DFT results

According to HSE06 + spin-orbit coupling, electrons in the conduction band of orthorhombic InYBa2S5 [#36] has a peak thermoelectric power factor per relaxation time at 300 K of 3.2 ×10¹⁰ W/(m K² s), a peak thermoelectric power factor per relaxation time at 600 K of 11 ×10¹⁰ W/(m K² s) and a peak thermoelectric power factor per relaxation time at 900 K of 20 ×10¹⁰ W/(m K² s).
At the HSE06 + spin-orbit coupling level, electrons in the conduction band of monoclinic Ga2CaBa2As4 [#12] shows a peak thermoelectric power factor per relaxation time at 300 K of 10 ×10¹⁰ W/(m K² s), a peak thermoelectric power factor per relaxation time at 600 K of 26 ×10¹⁰ W/(m K² s) and a peak thermoelectric power factor per relaxation time at 900 K of 37 ×10¹⁰ W/(m K² s).
At the HSE06 + spin-orbit coupling level, electrons in BaCu2P4 [Fddd] shows a peak thermoelectric power factor per relaxation time at 300 K of 3.9 ×10¹⁰ W/(m K² s), a peak thermoelectric power factor per relaxation time at 600 K of 12 ×10¹⁰ W/(m K² s) and a peak thermoelectric power factor per relaxation time at 900 K of 21 ×10¹⁰ W/(m K² s).
At the r2SCAN + spin-orbit coupling level, holes in GaAl7O12 [R-3] shows a peak thermoelectric power factor per relaxation time at 300 K of 13 ×10¹⁰ W/(m K² s), a peak thermoelectric power factor per relaxation time at 600 K of 15 ×10¹⁰ W/(m K² s) and a peak thermoelectric power factor per relaxation time at 900 K of 16 ×10¹⁰ W/(m K² s).
At the r2SCAN + spin-orbit coupling level, p-type carriers in rhombohedral GaGeS [#166] (remark: The undoped crystal's own electrons and holes change the coefficient by 10 μV/K or more up to 10¹⁸ per cm³ at 600 K and up to 10¹⁹ at 900 K, and the second set's often at heavier doping and lower temperature too. Those values, of which some even have their sign reversed, hang on the gap, and on giving electrons and holes the same relaxation time. r2SCAN usually makes a gap too narrow. HSE06 gives these bands a gap of 0.67 eV) shows a peak thermoelectric power factor per relaxation time at 300 K of 4.7 ×10¹⁰ W/(m K² s), a peak thermoelectric power factor per relaxation time at 600 K of 14 ×10¹⁰ W/(m K² s) and a peak thermoelectric power factor per relaxation time at 900 K of 23 ×10¹⁰ W/(m K² s).
According to r2SCAN + spin-orbit coupling, electrons in the conduction band of monoclinic C3H11AlOSi [#15] has a peak thermoelectric power factor per relaxation time at 300 K of 4.8 ×10¹⁰ W/(m K² s), a peak thermoelectric power factor per relaxation time at 600 K of 10 ×10¹⁰ W/(m K² s) and a peak thermoelectric power factor per relaxation time at 900 K of 13 ×10¹⁰ W/(m K² s).
According to HSE06 + spin-orbit coupling, electrons in the conduction band of tetragonal GaCuSr2O3S [#129] has a peak thermoelectric power factor per relaxation time at 300 K of 2.3 ×10¹⁰ W/(m K² s), a peak thermoelectric power factor per relaxation time at 600 K of 5.9 ×10¹⁰ W/(m K² s) and a peak thermoelectric power factor per relaxation time at 900 K of 9.7 ×10¹⁰ W/(m K² s).
According to HSE06 + spin-orbit coupling, p-type carriers in triclinic arsenic(III) selenide [#2] has a peak thermoelectric power factor per relaxation time at 300 K of 4.9 ×10¹⁰ W/(m K² s), a peak thermoelectric power factor per relaxation time at 600 K of 11 ×10¹⁰ W/(m K² s) and a peak thermoelectric power factor per relaxation time at 900 K of 15 ×10¹⁰ W/(m K² s).